- tristrontium aluminate (space group R3̄, No. 148): r2SCAN cell volume V (hexagonal axes) 1521 Å³, number of formula units Z 9
- chalcopyrite AgInS2 (space group I-42d): PBE cell volume V (Z = 4) 403.6 Å³
- cubic perovskite cesium lead fluoride: PBE0 cell volume V 115.2 Å³, number of atoms in the cell 5
- Th₂GeO₂S (space group P4/nmm, No. 129): r2SCAN cell volume V (Z = 2) 228.0 Å³
- uranium trioxide (space group Cmmm, No. 65): r²SCAN+rVV10 cell volume V 307.5 Å³, number of formula units Z 4
- TaNi7 (space group P-6m2): HSE06 cell volume V 89.84 Å³, number of formula units Z 1
- germanium monosulfide (space group R3m, No. 160): LDA cell volume V (hexagonal axes) 111.9 Å³, number of formula units Z 3
- silver bismuth tungstate (space group C2/m, No. 12): r2SCAN cell volume V (Z = 4) 643.2 Å³, volume per atom 13.40 Å³
- WNb (space group P21/m): AM05 cell volume V (Z = 2) 65.76 Å³, volume per atom 16.44 Å³
- Lu2Pt2Al (space group Immm): HSE06 cell volume V 199.8 Å³, number of formula units Z 2
- MgSn2I6 (space group C2/m): r²SCAN+rVV10 cell volume V 702.9 Å³, number of atoms in the cell 18
- NaVN2 (space group C2/c): r²SCAN+rVV10 cell volume V 292.6 Å³, number of formula units Z 4
- LiSrCuF₆ (space group P312, No. 149): r²SCAN+D4 cell volume V 116.9 Å³, number of atoms in the cell 9, volume per atom 12.99 Å³
- KAg₂YF₆ (space group R3, No. 146): r2SCAN cell volume V (hexagonal axes) 519.6 Å³, number of atoms in the cell 30, volume per atom 17.32 Å³
- potassium hexachloromolybdate(IV) (space group Fm3̄m, No. 225): PET-OMat-S (machine-learned potential) cell volume V (Z = 4) 1016 Å³, volume per atom 28.22 Å³
- HgInGaTe₄ (space group C2, No. 5): PBEsol cell volume V (Z = 2) 455.1 Å³